First-principles data

NdMnPO in P4/nmm by DFT (r2SCAN) (remark: 4f levels left out) → E_hull 0.0 meV/atom, theoretical density 5.84 g/cm³, total magnetic moment without the 4f contribution 0.00 μB per formula unit
cobalt yellow (K3Co(NO2)6) by r2SCAN+U → E_hull 97 meV/atom, theoretical density 2.64 g/cm³ [measured: density 2.64 g/cm³]